We ran r²SCAN+rVV10 on lithium aluminum amide in P2$_{1}$/c and found that its energy per unit area required to peel a layer from the bulk is 15.3 meV/Å², its E$_{exf}$ is 23 meV atom⁻¹, its single-layer ionization energy (IE) is 5.10 eV, its electron affinity of an isolated layer is 1.00 eV and its single-layer thickness (outermost atoms, center to center) is 4.76 Å. We ran r²SCAN+rVV10 on stannic sulfide in P4$_{2}$/nmc and found that its energy per unit area required to peel a layer from the bulk is 17.5 meV/Å², its isolated-layer ionization energy IE (work function if metallic) is 6.38 eV, its total magnetic moment per area of an isolated single layer is 0 μB per nm², its calculated monolayer E$_{g}$,dir − E$_{g}$ is 0.29 eV and its calculated bandgap difference ΔE$_{g}$ (isolated layer minus bulk crystal) is 0.59 eV. We ran r²SCAN+rVV10 on Pa$_{3}$IBr$_{7}$ in P3m1 and found that its energy per unit area required to peel a layer from the bulk is 14.5 meV/Å², its E$_{exf}$ is 66 meV atom⁻¹ and its vacuum level difference between the two sides of the monolayer is 0.13 eV. We ran r²SCAN+rVV10 on Cu2PdF8 in C2/m and found that its energy per unit area required to peel a layer from the bulk is 24.1 meV/Å², its E$_{exf}$ is 82 meV atom⁻¹, its single-layer ionization energy (IE) is 8.13 eV and its electron affinity of an isolated layer is 6.81 eV. When BiNaGeS$_{3}$ in P2$_{1}$/m is calculated with r²SCAN+rVV10, the energy per unit area required to peel a layer from the bulk is 30.6 meV/Å², the E$_{exf}$ is 71 meV atom⁻¹ and the single-layer ionization energy (IE) is 5.30 eV. We ran r²SCAN+rVV10 on ZrTiTe4 in P2/m and found that its energy per unit area required to peel a layer from the bulk is 21.9 meV/Å², its E$_{exf}$ is 96 meV atom⁻¹, its N(E$_{F}$) of the monolayer is 0.35 per eV per atom, its monolayer WF is 4.98 eV and its single-layer thickness (outermost atoms, center to center) is 3.54 Å. When ZnCuBa$_{2}$ in P6$_{3}$/mmc is calculated with r²SCAN+rVV10, the energy per unit area required to peel a layer from the bulk is 33.1 meV/Å², the E$_{exf}$ is 145 meV atom⁻¹, the exfoliation energy from a more stable stacking is 33.3 meV/Å², the N(E$_{F}$) of the monolayer is 0.90 per eV per atom and the monolayer WF is 2.71 eV. When Ti$_{2}$SbTe$_{2}$ in R-3m is calculated with r²SCAN+rVV10, the energy per unit area required to peel a layer from the bulk is 25.2 meV/Å², the E$_{exf}$ is 64 meV atom⁻¹, the N(E$_{F}$) of the monolayer is 0.64 per eV per atom, the monolayer WF is 4.91 eV and the single-layer thickness (outermost atoms, center to center) is 6.71 Å. When MoO$_{2}$H in P2$_{1}$/m is calculated with r²SCAN+U+rVV10, the energy per unit area required to peel a layer from the bulk is 79.1 meV/Å², the E$_{exf}$ is 181 meV atom⁻¹, the rigid-layer exfoliation energy is 102.0 meV/Å² and the single-layer ionization energy (IE) is 4.23 eV. We ran r²SCAN+rVV10 on PdSr$_{2}$Ge in R3m and found that its energy per unit area required to peel a layer from the bulk is 36.1 meV/Å², its E$_{exf}$ is 152 meV atom⁻¹, its N(E$_{F}$) of the monolayer is 0.40 per eV per atom, its monolayer WF is 2.67 eV and its single-layer thickness (outermost atoms, center to center) is 3.71 Å. We ran r²SCAN+rVV10 on VRuO$_{2}$F$_{6}$ in Amm2 and found that its energy per unit area required to peel a layer from the bulk is 23.7 meV/Å². When PaHBr$_{2}$ in R3m is calculated with r²SCAN+rVV10, the energy per unit area required to peel a layer from the bulk is 15.1 meV/Å², the E$_{exf}$ is 48 meV atom⁻¹, the monolayer WF is 3.69 eV and the single-layer total magnetization is 2 μB per formula unit.